Simulation summary

According to r²SCAN, HoTmO₂(OH)₂ [Pm] (remark: 4f levels left out) has a theoretical E_g^dir of 4.77 eV.